crystal	symmetry	case	functional	median speed (heat carriers along the worst direction) [km/s]	median lifetime (heat carriers along the worst direction) [ps]
Lu2CAt2	P-3m1, trigonal	600 K	r2SCAN+rVV10	1.5	44
AgLa2P2O	C2/m, monoclinic	600 K	r²SCAN	1.5	5.8